First-principles data

Within r²SCAN with HSE06 band edges, the Cu self-interstitial (Cu_i) in chalcopyrite CuBS2 (defect formation energy minimized over growth conditions) is found to have a defect formation energy at the valence band maximum (q = +1) of 1.74 eV, a defect formation energy at the valence band maximum (q = 0) of 4.07 eV and a defect formation energy at the valence band maximum (q = -1) of 6.10 eV.